DFT results

Compound, Symmetry, Functional, Result, experiment
La₄O₂P₃Sr₂, "I4/mmm, #139", r2SCAN+rVV10, E_above_hull 77 meV per atom; cohesion energy 5.42 eV per atom; density of states at the Fermi energy 0.19 per eV per atom; bare Sommerfeld coefficient 5.1 mJ/(mol K²); density 5.18 g/cm³, -
AlAu₂GaY, "P4/nmm, #129", r2SCAN, E_above_hull 0.0 meV per atom; cohesion energy 4.22 eV per atom; density of states at the Fermi energy 0.42 per eV per atom; bare Sommerfeld coefficient 4.90 mJ/(mol K²); density 9.86 g/cm³; spin-orbit-corrected formation energy per atom -0.768 eV per atom, -
NaAgCl3, R-3c, r2SCAN, E_above_hull 28 meV per atom; cohesion energy 2.70 eV per atom; density of states at the Fermi energy 0.33 per eV per atom; bare Sommerfeld coefficient 3.85 mJ/(mol K²); density 3.33 g/cm³, -
gamma-TiAl, P4/mmm, r2SCAN, E_above_hull 0.0 meV per atom; cohesion energy 4.58 eV per atom; density of states at the Fermi energy 0.76 per eV per atom; bare Sommerfeld coefficient 3.58 mJ/(mol K²); density 3.86 g/cm³, "TiAl (L1_0, P4/mmm): cohesive energy 4.51 eV per atom; TiAl (γ, tetragonal, P4/mmm): density 3.84 g/cm³"